First-principles data

delta-Al3Ni2, sheared by +1.5% between the [0001] and [11-20] axes
functional: MACE-MPA-0 (machine-learned potential)
lowest zone-center optical phonon frequency (negative if imaginary): 180.3 cm⁻¹

super-Cmcm InSb, -1.2% strain applied along the [001] axis
functional: DFT (PBEsol)
lowest zone-center optical phonon frequency (negative if imaginary): 17.63 cm⁻¹

Am5Tc2O12 (C2/m)
functional: DFT (r2SCAN)
Fermi-level density of states g(E_F) in the presence of SOC: 0.60 per eV per atom

ScAlO3 perovskite (Pnma), F atom occupying an O lattice site (F_O), 4c site (0.46, 0.25, 0.62), most favorable growth conditions for this defect
functional: r²SCAN with HSE06 band edges
remark: further charges may be stable
formation energy at the VBM for charge state +1: -3.69 eV
formation energy at the VBM for charge state 0: 1.92 eV

Ca2Ru5B4 (Fmmm)
functional: DFT (r2SCAN)
elastic tensor component C11: 266 GPa
elastic tensor component C12: 132 GPa
elastic tensor component C13: 90.4 GPa
elastic tensor component C22: 227 GPa
elastic tensor component C23: 133 GPa
elastic tensor component C33: 319 GPa

Na2CrRh2Se6 (C2/m)
functional: hybrid DFT (HSE06)
computed energy gap: 0.00 eV

Sc2Mn5B4 (Fmmm)
functional: DFT (r2SCAN)
bulk modulus: 164 GPa

α-Al2O3 (R-3c), defect pair of a C atom occupying an Al lattice site and a N atom occupying an O lattice site (C_Al–N_O)
functional: DFT (r2SCAN)
remark: C_Al–N_O(+4) has rearranged away from the named sites
(+4/0) thermodynamic transition level above the valence band edge: 0.58 eV

amorphous Hf0.46Al0.38Si0.16O1.81
functional: r²SCAN+rVV10
remark: a learned potential made the glass
density: 6.31 g/cm³

In3AlN3As (Cm)
functional: DFT (r2SCAN)
remark: doubtful: the result may have an error that comes from the set-up or the analysis
first-shell ⟨d⟩ at the In site: 2.259 angstrom

TiMoS4 (R3m), -0.8% uniaxial strain along [1-100]
functional: rVV10
lowest zone-center optical phonon frequency (negative if imaginary): 30.49 cm⁻¹

MgGeSb2 (I-42d)
functional: r²SCAN+rVV10 with HSE06 band edges
p-type limit of E_F − E_V: -0.10 eV
n-type doping limit below the CBM: 0.12 eV